According to LDA, SiO₂ (silicon(IV) oxide) (No. 152) has a unit cell volume of 110.9 Å³ and a number of formula units Z of 3.

According to r²SCAN+rVV10, Sn₂P₂Te₅ (No. 164) has a cell volume of 254.3 Å³ and a number of formula units Z of 1.

At the rev-vdW-DF2 level, Th2AsP2 (P4/nmm) shows a unit cell volume (Z = 2) of 239.2 Å³.

At the HSE06 level, MnCo₁₆Ge₇O₃₂ (No. 1) shows a cell volume V (56 atoms) of 577.9 Å³.

According to MACE-MPA-0 (a learned potential that was trained on PBE), at its own relaxed structure and not DFT's, L21 AlTaNi₂ has a volume of the conventional unit cell (16 atoms) of 213.0 Å³ and a volume per atom of 13.31 Å³.

At the PBE level, Ba₂AlTaO₆ (barium aluminum tantalate) (No. 225) shows a unit cell volume of 518.0 Å³, a number of atoms in the cell of 40 and a volume per atom of 12.95 Å³.

According to MS2, Nb₂TaSi₂ (No. 127) has a unit-cell volume of 156.1 Å³ and a number of atoms in the cell of 10.

According to r²SCAN+SOC, SnCuAu (No. 44) has a unit cell volume (6 atoms) of 115.6 Å³.